First-principles data

Compound & Space group & Method & L* value & a* & Colour coordinate b* & C* \\
\hline
Mo$_3$Al$_2$Si$_4$ & C2 & r2SCAN & 74 & 0.00 & -1 & 1 \\
rhombohedral Rh2ZnB & R3m & r2SCAN & 73 & 0.00 & 1 & 1 \\
CaYPtGa & Amm2 & r2SCAN & 78 & 4 & 8 & 9 \\
Zr$_2$RhPt$_3$Si$_4$ & P-4m2 & r2SCAN & 77 & 1 & 0.00 & 1 \\
Co$_2$CuAl$_3$ & P4/mmm & r2SCAN & 73 & 3 & 6 & 7 \\
Sc2MoAg & P4/mmm & r2SCAN & 77 & 3 & 2 & 3 \\
NbPtAu & Cmcm & r2SCAN & 78 & 3 & 1 & 3 \\
LaAuGa & Imm2 & r2SCAN & 78 & 0.00 & 1 & 1 \\
V$_4$N$_3$ & I4/mmm & r2SCAN & 83 & -1 & 3 & 4 \\
Ca$_2$GaBr & P2$_1$/m & r2SCAN+rVV10 & 70 & 0.00 & 3 & 3 \\
Mg$_3$IrSn$_3$ & P6$_3$/mmc & r2SCAN & 84 & 1 & 4 & 4 \\
Mg$_3$PtAl$_3$Ge$_2$ & P-62m & r2SCAN & 81 & -2 & 5 & 5 \\
MgZn$_4$Ga$_5$ & C2/m & r2SCAN & 89 & 0.00 & -1 & 1 \\
RbPdH$_2$ & Cmcm & r2SCAN & 52 & 1 & 5 & 5 \\
Pd$_8$SnAs$_2$ & C2/m & r2SCAN & 79 & 1 & 6 & 6 \\
Ba$_3$CaTe$_2$O$_9$ & P-3m1 & r2SCAN & 35 & 18 & 0.00 & 18 \\
Ba$_2$Ni$_3$Ge$_2$ & Pmma & r2SCAN & 75 & 0.00 & 4 & 4 \\
BaGe5 & Imma & r2SCAN & 80 & 1 & -3 & 4 \\
Zr$_5$TaRu$_6$ & Immm & r2SCAN & 76 & 1 & 0.00 & 1 \\
Ni7Pd & P-6m2 & r2SCAN & 87 & 0.00 & 3 & 3 \\
Y$_2$Rh$_4$GaSi$_3$ & P-4m2 & r2SCAN & 75 & 5 & 1 & 5 \\
BeZrTe & Cmmm & r2SCAN+rVV10 & 67 & 0.00 & 2 & 2 \\
Ag$_3$Zn & P6$_3$/mmc & r2SCAN & 96 & -2 & 8 & 8 \\
Y$_2$Cu$_2$Ag & Cmmm & r2SCAN & 77 & 7 & 12 & 14 \\
Hf2Au8Al & Immm & r2SCAN & 80 & -3 & 3 & 4 \\
Ta$_3$Ge$_2$ & P4/mbm & r2SCAN & 79 & 1 & 7 & 7 \\
YNiRuGa$_2$ & I-4m2 & r2SCAN & 78 & -1 & 11 & 11 \\
TbZnSn & P63/mmc & r2SCAN & 78 & 4 & 1 & 4 \\
La$_2$MgRh$_3$P$_4$ & P-4m2 & r2SCAN & 68 & 4 & 0.00 & 4 \\
LaIrBN & P4/nmm & r2SCAN & 68 & -2 & 0.00 & 2 \\
Zr2Pt9Ge & P4/mmm & r2SCAN & 80 & 1 & -2 & 3 \\
Ti$_4$VSi$_3$ & I4/mcm & r2SCAN & 75 & 0.00 & -2 & 2 \\